- V₅W₄Cr in No. 123, (110)-oriented surface, 6.4 Å slab: PBEsol electron work function 4.93 eV
- Bi2VO5 in Ama2: r2SCAN+U depth of the other spin channel's band edge below the valence band maximum 1.00 eV, width of the fully spin-polarized energy window above the CBM 0.37 eV